According to DFT-r2SCAN, tetragonal BaCu2Sb2 [I4/mmm] has an optical absorption per unit volume of a small spherical particle in water between 400 and 700 nm of 17 μm²/μm³ and an optical absorption per unit volume of a small spherical particle in water between 700 and 1350 nm of 5.2 μm²/μm³.